Simulation summary

formula	space group	case	method	remark	result
Ru2SrP2	I4/mmm, #139	dilute solid solution of copper	r²SCAN	it replaces Ru	solution energy referenced to the solute chemical potential at saturation 0.79 eV; solute relaxation volume -3.4 Å³ per solute atom
Fe9LaSi4	I4/mcm, #140	dilute B at the Si position	r²SCAN	-	solution energy referenced to the solute chemical potential at saturation 1.67 eV; solute relaxation volume -7.6 Å³ per solute atom; magnetic moment of the solute atom -0.2 Bohr magnetons
Y3Ag2Al7	R-3m	dilute Sn solute	r²SCAN	it replaces Al	solution energy referenced to the solute chemical potential at saturation 0.42 eV; solute relaxation volume 7.3 Å³ per solute atom
Mg2CoIr5B2	P4/mbm	dilute Cu solute	r²SCAN	it replaces Co	solution energy referenced to the solute chemical potential at saturation -0.04 eV; solute relaxation volume -0.4 Å³ per solute atom
D022 Al3Ti	-	dilute solid solution of rhodium	r²SCAN	it replaces Ti	solution energy referenced to the solute chemical potential at saturation 0.91 eV; solute relaxation volume -5.2 Å³ per solute atom
Ga2Rh2Sr	Fddd, #70	dilute solid solution of yttrium	r²SCAN	it replaces Sr	solution energy referenced to the solute chemical potential at saturation 0.68 eV; solute relaxation volume -6.1 Å³ per solute atom
A15 V3Ge	-	dilute solid solution of tellurium	r²SCAN	it replaces Ge	solution energy referenced to the solute chemical potential at saturation 0.35 eV; solute relaxation volume 5.4 Å³ per solute atom
L10 CoPt	P4/mmm	dilute Mo solute	r²SCAN	it replaces Co	solution energy referenced to the solute chemical potential at saturation 0.46 eV; solute relaxation volume 4.3 Å³ per solute atom; magnetic moment of the solute atom -0.5 Bohr magnetons
AlCu3	Pmmn, #59	dilute solid solution of germanium	r²SCAN	it replaces Al	solution energy referenced to the solute chemical potential at saturation 0.23 eV; solute relaxation volume 1.3 Å³ per solute atom
Fe2Zr4N	Fd-3m, #227	dilute solid solution of phosphorus	r²SCAN	it replaces Fe	solution energy referenced to the solute chemical potential at saturation 0.75 eV; solute relaxation volume 4.2 Å³ per solute atom
ordered Zr0.5Ti0.5N	P4/mmm, #123	dilute solid solution of strontium	r²SCAN	it replaces Ti	solution energy referenced to the solute chemical potential at saturation 1.06 eV; solute relaxation volume 11.4 Å³ per solute atom
γ1-Ga4Cu9	-	dilute solid solution of magnesium	r²SCAN	it replaces Ga	solution energy referenced to the solute chemical potential at saturation 0.31 eV; solute relaxation volume 2.8 Å³ per solute atom